[r2SCAN meta-GGA] NaLi2AgSr2S4 [Cm, no. 8]: unit-cell volume (20 atoms) = 442.5 Å³, volume per atom = 22.12 Å³
[r2SCAN meta-GGA] Zr5PdGe2 [Cmcm, no. 63]: unit-cell volume (Z = 4) = 637.4 Å³
[DFT (PBEsol)] In4PAsSb2 [I-4]: unit-cell volume (16 atoms) = 486.8 Å³
[r2SCAN+U+rVV10] Cs3Co2(ClO4)Cl6 [Cmm2, no. 35]: unit-cell volume (Z = 2) = 785.9 Å³
[r2SCAN+U] Sr3Nb2MoO9 [P-3m1]: unit-cell volume (15 atoms) = 198.5 Å³
[r2SCAN+rVV10] Li2PtBr6 [P-31m, no. 162]: unit-cell volume (Z = 1) = 229.7 Å³, volume per atom = 25.52 Å³
[MACE-MPA-0 (machine-learned potential)] Ca2ZrO4 [Pbam, no. 55]: unit-cell volume (14 atoms) = 192.1 Å³, volume per atom = 13.72 Å³
[r2SCAN meta-GGA] SrThBr6 [R-3]: unit-cell volume (hexagonal axes, Z = 3) = 912.3 Å³